DFT results

crystal & space group & functional & remark & net moment [μB/formula unit] \\
\hline
GeV$_2$O$_7$ & Cmmm, No. 65 & r²SCAN+rVV10 & - & 0.00 \\
Nb3SiC & Cmcm & r²SCAN & - & 0.00 \\
LiSiSe$_2$ & P2/c, No. 13 & r²SCAN+rVV10 & - & 0.00 \\
Ga2La2PbSrO8 & P21 & r²SCAN & - & 0.00 \\
Hf$_2$Mn$_4$Al$_3$C$_3$ & C2/c, No. 15 & r²SCAN & - & 0.01 \\
NbMnB4 & Immm & r²SCAN & the magnetic order is undecided & 3.40 \\
Fe5B2P & I4/mcm & rev-vdW-DF2 & - & 7.46 \\
rhombohedral potassium iodate & - & r²SCAN & - & 0.00 \\
KBa$_4$Nb$_3$S$_{12}$ & P2$_1$, No. 4 & r²SCAN+rVV10 & - & 0.00 \\
Zr2W3B3 & Cmcm & r²SCAN & - & 0.00 \\
W$_2$O$_5$I$_2$ & C2/m, No. 12 & r²SCANh & - & 0.00 \\
brannerite-type thorium titanate & - & r²SCAN & - & 0.00 \\
Ba$_4$ZnGaN$_4$ & P$\bar{1}$, No. 2 & optB86b-vdW & - & 0.00 \\
TiNiP & Pnma, No. 62 & OFR2 & - & 0.00 \\
Ca$_7$Ti$_8$SnTe$_8$O$_{48}$ & P312, No. 149 & r²SCANh & - & 0.00 \\
U$_2$SbN$_2$ & I4/mmm, No. 139 & PBEsol+D3(BJ)-ATM & - & 2.99 \\
In$_4$PbBi$_4$ & I4/m, No. 87 & r²SCAN+rVV10 & - & 0.00 \\
cubic Laves phase PuAl$_2$ & - & r²SCAN & not the ground state & 5.70 \\
Bi$_2$In$_2$TeSe$_5$ & R3m, No. 160 & HSE06+D3 & - & 0.00 \\
Rb4K6Tl5Cl15 & C2/m & r²SCAN & - & 0.00 \\
Bi$_2$Fe$_4$O$_9$ & Pbam, No. 55 & vdW-DF3-opt2 & in its own antiferromagnetic order & 0.00 \\
ScMoFe4 & F-43m & r²SCAN+rVV10 & doubtful & 8.31 \\
B2 iron rhodium & Pm$\bar{3}$m, No. 221 & GGA-PBE & - & 4.30 \\
Na4InFe3O8 & C2/m & PBE+U & another spin order may be lower & 5.01 \\
TiV3Pb2Ge2 & P3m1 & r²SCAN+rVV10 & another spin order may be lower & 3.86 \\
Sc$_3$Si & Pm$\bar{3}$m, No. 221 & r²SCAN & - & 2.51 \\
Co$_5$Ir$_7$ & Cmmm, No. 65 & HSE & doubtful: the cell isn't fully relaxed; another spin order may be lower & 10.97 \\
Ta$_{11}$In$_4$ & P2/m, No. 10 & r²SCAN & - & 0.00 \\
Hf$_2$ZrV$_2$S$_{10}$ & R3m, No. 160 & GGA-PBE & another spin order may be lower & 3.37 \\
K$_4$Ti$_2$Ta$_2$O$_{11}$ & R$\bar{3}$m, No. 166 & r²SCAN & - & 0.00 \\
CuPt-ordered In$_2$SbAs & R3m, No. 160 & GGA-PBE & - & 0.00 \\
Nb$_2$TaVPb$_4$Sb$_4$ & I4mm, No. 107 & r²SCAN & another spin order may be lower & 2.19 \\